Task: estimate the r²SCAN+rVV10 result for KSbBr2Cl2 (P2/c, monoclinic).
Answer: total spin moment 0.00 μB/formula unit

Q: What does r²SCAN+rVV10 give for Ba3CaZn2 (P4mm, tetragonal) (remark: the magnetic order is undecided)?
A: The total spin moment is 0.25 μB/formula unit.

Q: What does r²SCAN+rVV10 give for KNaNb2Te4 (P-3m1, trigonal)?
A: The total spin moment is 0.00 μB/formula unit.

Task: estimate the revTPSS result for NaAuIn3Pb (Cmcm).
Answer: total spin moment 0.00 μB/formula unit

Task: estimate the r²SCAN+U result for iron(II) aluminate (FeAl2O4) (Imma, orthorhombic).
Answer: total spin moment 0.00 μB/formula unit

Task: estimate the DFT-r2SCAN result for Y2CrC2 (C2/m).
Answer: total spin moment 0.00 μB/formula unit

Q: What does DFT-r2SCAN give for IrCo2Ni (P2_1/m, monoclinic) (remark: another spin order may be lower)?
A: The total spin moment is 4.95 μB/formula unit.

Task: estimate the r²SCAN+U result for AgCrVO4 (P2_1/m, monoclinic) (remark: the magnetic order is undecided).
Answer: total spin moment 0.00 μB/formula unit

Task: estimate the r²SCAN+U+rVV10 result for Sn2VF8 (C2/m).
Answer: total spin moment 1.00 μB/formula unit

Q: What does HSE06+D3 give for TlTaN2 (R-3m, rhombohedral)?
A: The total spin moment is 0.00 μB/formula unit.

Task: estimate the DFT-r2SCAN result for BaSi2B2O8 (Pnma).
Answer: total spin moment 0.00 μB/formula unit

Q: What does GAM give for C10H12Cl2CuN4O2 (P-1) (remark: other calculations of this phase find no net moment)?
A: The total spin moment is 1.00 μB/formula unit.